DFT results

orthorhombic ordered Sc₀.₂₅Ga₀.₂₅Al₀.₅N (Cmmm) / HSE06 / average volume per atom: 9.3 A^3/atom
tetragonal HfLiON (P4/mmm) / r²SCAN / average volume per atom: 10.2 A^3/atom